Crystal, Space group, Method, Br 4p electron count per atom (filled states), "Bromine 4p band centre (filled states only, valence band top at zero) [eV]"
NaTlIn2Br8, R32, r²SCAN+rVV10, 5.4, -1.29